Rb$_5$AsSe$_4$Cl$_2$ (space group No. 38)
functional: r2SCAN+rVV10
mean Bader basin volume (Rb): 29.2 Å³
mean Bader basin volume (As): 17.7 Å³
mean Bader basin volume (Se): 42.0 Å³
mean Bader basin volume (Cl): 38.5 Å³

CdZn$_2$O$_3$(010) (space group No. 9)
functional: r2SCAN+rVV10
surface energy: 1.24 J/m2